Computed values

With r2SCAN, we obtain for Ba2Zn3Ag (R-3m) a ρ_0λ along c of 15.64 10⁻¹⁶ Ω m². Calculations on Sc2Pd4ZnSn (R-3m) with r2SCAN yield a formation energy of -0.84 eV per atom. Calculations on Ta2MoCB2 (Pm) with PBEsol yield a polycrystalline longitudinal sound velocity of 6.462 km s⁻¹, an isotropic aggregate V_S of 3.685 km s⁻¹ and a Debye characteristic temperature from elastic data of 541.4 K. Calculations on hexagonal-diamond Ge (P63/mmc) (-1% uniaxial strain along [1-100]) with MACE-MPA-0 (machine-learned potential) yield a lowest zone-center optical phonon frequency (negative if imaginary) of 74.79 cm⁻¹.